{"compound": "orthorhombic O14 Si4 Sr1 Ta2", "space_group": "Amm2, No. 38", "method": "a fit to the RPA's screening (on r2SCAN's bands)", "inverse screening length [Å⁻¹]": 1.27}